When nickel diarsenide (space group Fm-3m) is calculated with DFT-PBEsol, the unit cell volume (12 atoms) is 193.3 Å³.